Computed values

Calculations on Sc8CTe4S3 [R-3m] with r2SCAN yield a states at the Fermi level per eV per atom of its element (Sc 3d) of 0.64, a states at the Fermi level per eV per atom of its element (C 2p) of 0.038, a states at the Fermi level per eV per atom of its element (Te 5s) of 0.003, a states at the Fermi level per eV per atom of its element (Te 5p) of 0.067 and a states at the Fermi level per eV per atom of its element (S 3p) of 0.033.